Simulation summary

NaCl-type barium polonide (BaPo); r2SCAN+rVV10; vibrational entropy (50 K) 26.4 J/(mol K); vibrational entropy (100 K) 55.0 J/(mol K); vibrational entropy (200 K) 88.0 J/(mol K); vibrational entropy (298 K) 107.6 J/(mol K); vibrational entropy (600 K) 142.2 J/(mol K); vibrational entropy (1000 K) 167.6 J/(mol K)
cubic PtSeSn (space group P2$_{1}$3, no. 198); r²SCAN; vibrational entropy (50 K) 10.8 J/(mol K); vibrational entropy (100 K) 36.9 J/(mol K); vibrational entropy (200 K) 78.9 J/(mol K); vibrational entropy (298 K) 106.8 J/(mol K); vibrational entropy (600 K) 157.8 J/(mol K); vibrational entropy (1000 K) 195.9 J/(mol K)
cubic ordered Sr$_{0.25}$Ca$_{0.75}$O (space group Pm$\bar{3}$m, no. 221); r²SCAN; vibrational entropy (50 K) 1.6 J/(mol K); vibrational entropy (100 K) 9.4 J/(mol K); vibrational entropy (200 K) 29.0 J/(mol K); vibrational entropy (298 K) 45.0 J/(mol K); vibrational entropy (600 K) 77.2 J/(mol K); vibrational entropy (1000 K) 102.0 J/(mol K)
monoclinic F$_{2}$FeO$_{2}$Sb (space group C2/c, no. 15); r2SCAN+U; vibrational entropy (50 K) 9.0 J/(mol K); vibrational entropy (100 K) 33.6 J/(mol K); vibrational entropy (200 K) 87.6 J/(mol K); vibrational entropy (298 K) 132.6 J/(mol K); vibrational entropy (600 K) 225.6 J/(mol K); vibrational entropy (1000 K) 299.4 J/(mol K)
ilmenite-type zinc metagermanate (ZnGeO3); r²SCAN; vibrational entropy (50 K) 4.0 J/(mol K); vibrational entropy (100 K) 18.5 J/(mol K); vibrational entropy (200 K) 54.0 J/(mol K); vibrational entropy (298 K) 86.5 J/(mol K); vibrational entropy (600 K) 159.5 J/(mol K); vibrational entropy (1000 K) 220.0 J/(mol K)
Ba3In2As4 (space group C2/c); r2SCAN+rVV10; vibrational entropy (50 K) 68.4 J/(mol K); vibrational entropy (100 K) 169.2 J/(mol K); vibrational entropy (200 K) 306.0 J/(mol K); vibrational entropy (298 K) 391.5 J/(mol K); vibrational entropy (600 K) 545.4 J/(mol K); vibrational entropy (1000 K) 659.7 J/(mol K)
tetragonal CrInO$_{6}$Sb (space group P4$_{2}$nm, no. 102); r2SCAN+U; vibrational entropy (50 K) 7.2 J/(mol K); vibrational entropy (100 K) 31.5 J/(mol K); vibrational entropy (200 K) 95.4 J/(mol K); vibrational entropy (298 K) 154.8 J/(mol K); vibrational entropy (600 K) 287.1 J/(mol K); vibrational entropy (1000 K) 396.0 J/(mol K)
orthorhombic InMgS$_{4}$Y (space group Imma, no. 74); r²SCAN; vibrational entropy (50 K) 20.3 J/(mol K); vibrational entropy (100 K) 65.1 J/(mol K); vibrational entropy (200 K) 149.1 J/(mol K); vibrational entropy (298 K) 210.0 J/(mol K); vibrational entropy (600 K) 326.2 J/(mol K); vibrational entropy (1000 K) 414.4 J/(mol K)
trigonal BaCu$_{2}$SnS$_{4}$ (copper barium tin sulfide) (space group P3$_{1}$21, no. 152); r²SCAN; vibrational entropy (50 K) 37.6 J/(mol K); vibrational entropy (100 K) 103.2 J/(mol K); vibrational entropy (200 K) 207.2 J/(mol K); vibrational entropy (298 K) 278.4 J/(mol K); vibrational entropy (600 K) 412.0 J/(mol K); vibrational entropy (1000 K) 512.8 J/(mol K)
Ruddlesden-Popper Fe$_{2}$O$_{6}$Sr$_{3}$; r2SCAN+U; vibrational entropy (50 K) 15 J/(mol K); vibrational entropy (100 K) 66 J/(mol K); vibrational entropy (200 K) 170 J/(mol K); vibrational entropy (298 K) 255 J/(mol K); vibrational entropy (600 K) 428 J/(mol K); vibrational entropy (1000 K) 564 J/(mol K)
cubic BaMgO$_{6}$SrTe (space group F$\bar{4}$3m, no. 216); r²SCAN; vibrational entropy (50 K) 16 J/(mol K); vibrational entropy (100 K) 60 J/(mol K); vibrational entropy (200 K) 148 J/(mol K); vibrational entropy (298 K) 220 J/(mol K); vibrational entropy (600 K) 372 J/(mol K); vibrational entropy (1000 K) 494 J/(mol K)
orthorhombic O$_{16}$Ru$_{7}$Ti (space group Immm, no. 71); r²SCAN; vibrational entropy (50 K) 14 J/(mol K); vibrational entropy (100 K) 72 J/(mol K); vibrational entropy (200 K) 233 J/(mol K); vibrational entropy (298 K) 386 J/(mol K); vibrational entropy (600 K) 739 J/(mol K); vibrational entropy (1000 K) 1030 J/(mol K)